DFT results

Compound & Space group & Method & Conventional cell volume [Å³] & Number of formula units Z \\
\hline
Ta$_4$WZrC$_6$ & P3m1, #156 & DFT (PBEsol) & 133.1 & 1 \\